Simulation summary

1. tetragonal CdHg4S5 [I-4]: GGA-PBEsol energy of formation -0.29 eV per atom
2. monoclinic Sr2CmNbO6 [P21/c]: r²SCAN energy above hull 0.0 meV/atom, cohesive energy 6.35 eV/atom, density 6.94 g/cm³, net moment 0.00 μB per formula unit, formation energy with spin-orbit coupling -3.262 eV/atom
3. rhombohedral F3Rh [R-3c], O_F: r²SCAN with HSE06 band edges unpaired electrons (charge 0) 1
4. orthorhombic BaO8Si2U [Cmcm]: r²SCAN energy above hull 6 meV/atom, cohesive energy 6.52 eV/atom, density 5.19 g/cm³, formation energy with spin-orbit coupling -3.240 eV/atom
5. LaAg2Zn5 [Immm]: r²SCAN unscreened plasma energy of free electrons 5.66 eV, least unscreened plasma energy over polarisations 4.55 eV, lowest plasmon 11.62 eV, plasmonic quality −ε1/ε2 at 633 nm 0.91, sunlight absorbed by an opaque piece 28 %, daylight through a 10 nm film 27 %
6. orthorhombic BaMgP2Sr [Cmc21]: r²SCAN powder d 9.75 pm/V, largest d with pump and harmonic polarised alike 14.0 pm/V, Miller ratio 0.038 pm/V
7. GaN, Ge interstitial migration, 2+ charge state: r²SCAN migration barrier (within the (0 0 1) plane) 0.75 eV, upper bound on the migration barrier (in all three dimensions) 1.24 eV
8. monoclinic Cl2CoO6Se2Sr2 [P21/c]: r²SCAN+U energy of formation -1.94 eV per atom